DFT results

compound  symmetry  functional  remark  result
InAlSb2  I-42d, no. 122  r²SCAN  -  magnetic moment per formula unit 0.00 μB
Sc5NiTl2Pb  Cmcm, no. 63  r²SCAN  -  net magnetic moment 0.00 μB/formula unit
Pt2Be2In  I4/mmm, no. 139  r²SCAN  -  magnetic moment 0.00 μB per formula unit
CsBr2Cl  P4/nmm, no. 129  r2SCAN+rVV10  -  total magnetic moment per formula unit 0.00 μB
Ba3Ti3O6(BO3)2  P31m  r²SCAN  -  magnetic moment 0.00 μB per formula unit
MgCoAs2O7  P1  r2SCAN+U  -  magnetic moment 0.00 μB/formula unit
CsNaSe  P4/nmm, no. 129  r2SCAN+rVV10  -  net moment 0.00 μB/formula unit
CuZrVS4  Imma  r²SCAN  -  total magnetic moment per formula unit 2.00 μ_B
Li2Ta4O11  R-3c, no. 167  r2SCAN+rVV10  -  magnetic moment per formula unit 0.00 μB
Rb2NaTiF6  Immm, no. 71  r2SCAN+U  the magnetic order is undecided  magnetic moment 1.0 μB per formula unit
Cu2NbO4F  Pnnm, no. 58  r²SCAN  -  net moment 0.00 μB/formula unit
BiSbO3  Pna21  r²SCAN  -  magnetic moment 0.00 μB per formula unit
Ni2Sb2Te5  P-6m2, no. 187  r2SCAN+rVV10  -  magnetic moment 0.00 μB per formula unit
BaSr2Au2Sb2  Immm, no. 71  PBE  -  total magnetic moment 0.00 μB/formula unit
olivine-type Mg2SiS4  Pnma, no. 62  r2SCAN+rVV10  -  total spin moment 0.00 μB per formula unit
PtCo3Ge2  P-6m2  r²SCAN  another spin order may be lower  total spin moment 3.63 μB per formula unit
PtCo3Si4  P4mm, no. 99  PBEsol  another spin order may be lower  M_tot 1.08 μB per formula unit
Nb3Cu2Tl2  P2/m, no. 10  r²SCAN  -  total spin moment 0.00 μB/formula unit
ScInO3  R3c, no. 161  r2SCANh  -  net moment per formula unit 0.00 μB
TlAc2CoO6  P4mm  r2SCAN+U  -  magnetic moment 0.00 μB/formula unit
ZrVSb  P4/nmm, no. 129  r2SCAN+rVV10  -  total spin moment 0.00 μB per formula unit
SrCo(PO4)2  C2/m, no. 12  r2SCAN+U  -  magnetic moment 0.00 μB/formula unit
HfSnN2  R-3m, no. 166  r2SCAN+rVV10  -  net magnetic moment 0.00 μB/formula unit
Rb2BaIrO5  Immm  r²SCAN  -  M_tot 0.00 μB per formula unit
CuMnTe2  R-3m, no. 166  LAK  another spin order may be lower  magnetic moment per formula unit 4.03 μB
Ti4MoNi3  Pmm2  r²SCAN  -  magnetic moment 0.00 μB/formula unit
FePt  Pm-3m, no. 221  LDA  not the ground state  magnetic moment per formula unit 3.30 μB
Na2CoO3  Cm, no. 8  r²SCAN  the magnetic order is undecided  magnetic moment 1.00 μB/formula unit
VMnFeSi  F-43m, no. 216  r²SCAN  -  net moment per formula unit 0.00 μB
K2Na2ZnP2  R-3m  r²SCAN  -  total spin moment per formula unit 0.00 μB
La9Pt7  R-3, no. 148  r²SCAN  -  net moment 0.00 μB/formula unit
MgAu2Sn2  P-4m2, no. 115  r²SCAN  -  magnetic moment 0.00 μB per formula unit